Calculations on EuGe3 (P63/mmc) with r2SCAN yield a shear modulus of 24 GPa and a Young's modulus of 61 GPa.
Calculations on CoNi2Se6 (Pbca) (double counting: fixed, bands: r2scan, kelvin: 600) with r²SCAN+DMFT at 600 K with a fixed double counting, paramagnetic yield a DMFT spectral gap in the paramagnetic state of 0.0 eV, a largest dynamically screened local magnetic moment along a single axis in the paramagnetic phase (DMFT) of 0.60 μB and a largest unscreened (instantaneous) local moment along one axis within DMFT of 1.46 μB.
With r²SCAN+rVV10, we obtain for C11H7NO2 (P-1) a mean net atomic charge of C from Bader analysis of 0.25 e, a mean net atomic charge of O from Bader analysis of -1.18 e and a mean net atomic charge of N from Bader analysis of -1.30 e.
With r2SCAN, we obtain for Sn4Ni15Nb (P4/mmm) a CIELAB lightness of 82, a CIE 1976 a* coordinate of 2, a CIE 1976 b* coordinate of 7 and a C* value in CIELAB color space of 7.